DFT results

When monoclinic Al2B2PAs3 [Cm, No. 8] is calculated with SCAN+rVV10, the calculated lowest direct bandgap is 0.741 eV.